First-principles data

Task: estimate the HSE06 result for KCu3O(SO4)2Cl in Pnma.
Answer: highest Cu on-site moment magnitude within atom-centered spheres 0.75 Bohr magnetons, highest O on-site moment magnitude within atom-centered spheres 0.18 Bohr magnetons and highest Cl on-site moment magnitude within atom-centered spheres 0.12 Bohr magnetons

Q: What does HSE06 give for K3Sr2UO6 in C2/m?
A: The highest U on-site moment magnitude within atom-centered spheres is 0.89 Bohr magnetons.

Task: estimate the HSE06 result for RbCoBr2F in P2_1/m.
Answer: highest Co on-site moment magnitude within atom-centered spheres 2.50 Bohr magnetons

Task: estimate the HSE06 result for Cs2CuCl2F4 in I4/mmm.
Answer: highest Cu on-site moment magnitude within atom-centered spheres 0.78 Bohr magnetons

Q: What does HSE06 give for CsTlMoCl6 in P312?
A: The highest Mo on-site moment magnitude within atom-centered spheres is 1.41 Bohr magnetons.

Q: What does HSE06 give for SrAcCrO4 in I4mm?
A: The highest Cr on-site moment magnitude within atom-centered spheres is 2.39 Bohr magnetons.

Q: What does HSE06 give for C13H14Co in Pc?
A: The highest Co on-site moment magnitude within atom-centered spheres is 0.91 Bohr magnetons.

Task: estimate the HSE06 result for ilmenite-type sodium manganese trichloride.
Answer: highest Mn on-site moment magnitude within atom-centered spheres 4.51 Bohr magnetons

Task: estimate the HSE06 result for Sr2MnO4 in I4/mmm.
Answer: highest Mn on-site moment magnitude within atom-centered spheres 2.58 Bohr magnetons
As measured, Sr2MnO4 (I4/mmm) has an ordered moment of 2.42 μB (K2NiF4 type, for Mn, along c, neutron diffraction).

Q: What does HSE06 give for Rb2MoBrCl6 in P1?
A: The highest Mo on-site moment magnitude within atom-centered spheres is 1.12 Bohr magnetons, the highest Br on-site moment magnitude within atom-centered spheres is 0.34 Bohr magnetons and the highest Cl on-site moment magnitude within atom-centered spheres is 0.18 Bohr magnetons.

Q: What does HSE06 give for Mn(CO3)(SO4) in P2_1/m?
A: The highest Mn on-site moment magnitude within atom-centered spheres is 2.81 Bohr magnetons and the highest O on-site moment magnitude within atom-centered spheres is 0.11 Bohr magnetons.

Q: What does HSE06 give for PaPoO in P4/nmm?
A: The highest Pa on-site moment magnitude within atom-centered spheres is 0.82 Bohr magnetons.